{"formula": "BaSn3", "sg": "P6_3/mmc, No. 194", "xc": "r2SCAN meta-GGA", "unscreened Drude ħω_p [eV]": 5.25, "lowest unscreened intraband plasma energy over electric-field directions [eV]": 2.67, "ħω of the lowest plasmon [eV]": 11.26, "absorptance averaged over the solar spectrum in the opaque limit [%]": 40, "light transmittance τv of a 10 nm layer [%]": 22, "spectral extent of optical hyperbolicity [eV]": 0.55}
{"formula": "tetragonal CuInSe2 (110)/cubic SrTiO3 (110)", "xc": "r2SCAN+rVV10 with HSE06 band edges", "ΔEv (film relative to the substrate) [eV]": 2.51, "ΔEc (film relative to the substrate) [eV]": -0.0846}
{"formula": "MoxW1−xTe2 (x = 0.5)/In2Se3-tet vdW heterojunction", "xc": "r2SCAN+rVV10", "adhesion energy [meV/Å^2]": 14.5, "interlayer separation [Å]": 3.67, "interface dipole (ID) [eV]": -0.0401}
{"formula": "Al6NbW2O9", "sg": "P-3, No. 147", "case": "spin-paired calculation", "xc": "r2SCAN meta-GGA", "volume per atom [Å³/atom]": 10.1}